Q: What does r2SCAN meta-GGA give for Ga4In12Ir2O15 (Pnn2, No. 34)?
A: The formation energy per atom is -1.55 eV/atom.

Q: What does HSE06 hybrid DFT give for Ag3GeY (P4mm, No. 99)?
A: The near-Fermi-level density of states (DOS, window half-width ≈ 0.2 eV) is 0.402 states/eV per atom.

Task: estimate the r2SCAN+rVV10 result for ordered Mg0.5Hg0.5Te (C2/c, No. 15).
Answer: average volume of magnesium atoms by Bader partitioning 7.8 Å3, average volume of mercury atoms by Bader partitioning 28.7 Å3 and average volume of tellurium atoms by Bader partitioning 44.8 Å3

Q: What does r2SCAN+SOC give for GaNaTe2 (I4/mcm, No. 140)?
A: The energy separation of the spin-split valence bands is 0.00 meV, the valence-band spin-splitting coefficient α is 0.00 eV Å, the spin-splitting energy ΔE (CB) is 0.00 meV and the conduction-band spin-splitting constant α is 0.00 eV Å.

Task: estimate the r2SCAN meta-GGA result for Al2CaN6Si2Sr (P1, No. 1) (remark: signs depend on the cell's orientation).
Answer: piezo coefficient d11 0.8 pC/N, piezo coefficient d12 -1.1 pC/N, piezo coefficient d13 -0.8 pC/N, piezo coefficient d14 0.7 pC/N, piezo coefficient d15 1.7 pC/N and piezo coefficient d16 -0.2 pC/N

Q: What does r2SCAN meta-GGA give for I2LiO8V (P21/c, No. 14)?
A: The valence-band separation Ev1 − Ev2 is 0.00 eV.

Q: What does r2SCAN+SOC give for holes in NaBrO3 (P213) (remark: The holes are so heavy that they may hop rather than move in bands, which the calculation assumes)?
A: The thermoelectric power at 900 K and a carrier density of 1e+18 cm⁻³ is 839 μV/K, the thermoelectric power at 900 K and a carrier density of 1e+19 cm⁻³ is 641 μV/K, the thermoelectric power at 900 K and a carrier density of 1e+20 cm⁻³ is 442 μV/K and the thermoelectric power at 900 K and a carrier density of 1e+21 cm⁻³ is 240 μV/K.

Q: What does WC give for Al2As4Ca2Sr (C2/m, No. 12)?
A: The calculated minimum vertical band gap is 0.713 eV.